Simulation summary

MnNiBeGa [F-43m] / r2SCAN / maximum atomic magnetic moment μ_max 3.57 μ_B / saturation magnetization 1.01 T / magnitude of the spin polarisation P at the Fermi energy 24 % / energy gain of the FM state over the most stable alternative spin configuration 97 meV per magnetic atom
monoclinic Be1 Rb2 S4 Si1 [No. 5] / PBE / enthalpy of formation -1.13 eV per atom